DFT results

- Sr2GeSe2S2 (Ama2): r2SCAN+rVV10 formation energy -1.60 eV/atom